Calculated properties

Compound & Symmetry & Method & Remark & Result \\
\hline
tetragonal WPt$_3$ & I4/mmm, no. 139 & DFT (r2SCAN) & - & unit cell volume 121.5 Å³; number of formula units Z 2 \\
cubic RhIn$_2$ & Fm$\bar{3}$m, no. 225 & DFT (r2SCAN) & - & unit cell volume (12 atoms) 253.5 Å³; volume per atom 21.13 Å³ \\
Mn4Hf2Si5 & Ibam & DFT-PBE & - & unit cell volume 593.6 Å³; number of formula units Z 4 \\
tetragonal KV$_2$NSe$_2$ & P4/mmm, no. 123 & DFT (r2SCAN) & - & unit cell volume 115.2 Å³; number of atoms in the cell 6 \\
CaLaAuCu & Amm2 & DFT-PBEsol & - & unit cell volume (8 atoms) 196.4 Å³ \\
orthorhombic PbAuInO$_5$ & Ccce, no. 68 & r2SCAN+rVV10 & - & unit cell volume (64 atoms) 771.2 Å³ \\
trigonal Lu$_3$Cu$_3$SeS$_5$ & P31m, no. 157 & hybrid DFT (HSE06) & - & unit cell volume (12 atoms) 244.8 Å³ \\
hcp tantalum metal & P6$_3$/mmc, no. 194 & DFT (r2SCAN) & - & unit-cell volume 36.99 Å³; number of atoms in the cell 2; volume per atom 18.50 Å³ \\
orthorhombic K$_2$PdAs$_2$ & Cmcm, no. 63 & DFT-PBE & - & unit-cell volume (20 atoms) 581.0 Å³ \\
trigonal HfVTiN$_3$ & P3m1, no. 156 & DFT-PBE & - & conventional cell volume (Z = 1) 60.87 Å³ \\
monoclinic MnFeCo$_5$ & P2/m, no. 10 & DFT (r2SCAN) & doubtful & unit cell volume (14 atoms) 160.9 Å³; volume per atom 11.49 Å³ \\
tetragonal Be$_3$CoO$_4$ & I$\bar{4}$2m, no. 121 & DFT-PBE & - & volume of the conventional unit cell 129.9 Å³; number of atoms in the cell 16 \\
trigonal MgZnMo$_2$P$_4$ & P$\bar{3}$m1, no. 164 & DFT-PBEsol & - & unit cell volume 124.6 Å³; number of atoms in the cell 8 \\
triclinic KSnS$_3$ & P$\bar{1}$, no. 2 & DFT (LDA) & - & cell volume 249.5 Å³; number of atoms in the cell 10 \\
rhombohedral Pb$_2$SeTe & R$\bar{3}$m, no. 166 & BLYP & - & volume of the conventional unit cell (hexagonal axes) 425.7 Å³; number of atoms in the cell 12 \\
hexagonal V$_3$Nb$_3$Ge$_2$Si & P$\bar{6}$2m, no. 189 & CHGNet 0.3.0 (machine-learned potential) & - & unit cell volume 138.5 Å³; number of atoms in the cell 9; volume per atom 15.39 Å³ \\